WC-type ZrS (#187)
functional: DFT-HSE06
lowest zone-center optical phonon frequency (negative if imaginary): 319.1 cm⁻¹